DFT results

According to r²SCAN+U, Na2MgMn2O6 (R-3) has a mean-field ordering temperature of 68 K and a Curie-Weiss temperature θCW of 68 K.

At the r²SCAN+U level, LiTiF4 (Cmmm) shows a mean-field ordering temperature of 8.6 K, a Curie-Weiss temperature θCW of -8.9 K, a total magnon bandwidth W_mag of 4.4 meV, a maximum magnon propagation speed of 2.1 km s⁻¹ and a min. magnon speed of 0.31 km s⁻¹.

According to DFT (r2SCAN), cobalt sesquisulfide (R-3) has a mean-field ordering temperature of 140 K.

In experiments on K2AgF4 (P21/c), the Curie-Weiss temperature is 1 K (β, Na2CuF4 type). At the DFT (r2SCAN) level, β-potassium tetrafluoroargentate(II) shows a mean-field ordering temperature of 4.1 K and a Curie-Weiss temperature θCW of 4.1 K.

According to r²SCAN+U, Gd2V2O7 (C2) has a mean-field ordering temperature of 271 K, a Curie-Weiss temperature θCW of -0.33 K and a total magnon bandwidth W_mag of 282 meV.

At the DFT (r2SCAN) level, SrCu2O3 (Cmmm) shows a mean-field ordering temperature of 479 K and a Curie-Weiss temperature θCW of -316 K.